Computed values

## Rb2Pu3O8(TeO3)2 [P-1, #2]
r2SCAN+U results
E above hull: 69 meV per atom
volumetric mass density: 6.11 g/cm3

## potassium cadmium neptunium chloride KCdNpCl6 [P-31c, #163]
r2SCAN+U results
principal component of the electric field gradient at the chlorine site: -5.22 ×10²¹ V/m²
ηQ(Cl): 0.88
absolute value of the nuclear quadrupole coupling constant of chlorine: 10.3 MHz
Cl NQR frequency ν_NQR (highest line): 5.78 MHz

## HfZr2In [P4/mmm]
DFT (r2SCAN) results
remark: metallic, and in good metals electrons carry most of the heat
B/G ratio: 1.77
speed of sound (longitudinal): 4.49 km s⁻¹
sound velocity vT (shear mode): 2.55 km s⁻¹
vm: 2.84 km s⁻¹
Debye temperature θD: 301 K
glass limit of κ_lat: 0.68 W/mK

## L12 CrPd3
DFT (r2SCAN) results
partial DOS of Cr 3d states at EF per eV and Cr atom: 1.58
partial DOS of Pd 4d states at EF per eV and Pd atom: 1.15

## niobium aluminum antimonide Nb5AlSb2 [I4/mcm, #140], neutral vacant aluminum site (Va_{Al}), Al-rich regime
DFT (r2SCAN) results
defect formation energy without geometry optimisation: 3.68 eV
change in net magnetic moment: 0.0 μB

## TiCr2 on InGaP2(110)
DFT (r2SCAN) results
γ_int: 0.12 J/m2

## strontium copper bismuth selenide SrCuBiSe3 [P2_1/m, #11], (010) slab, film thickness 8.2 Å
hybrid DFT (HSE06) results
surface formation energy: 0.4 J/m2

## ZnTiW(PO4)3 [R3c, #161]
r2SCAN+U results
Ti magnetic moment: 0.10 μB
W magnetic moment: 1.38 μB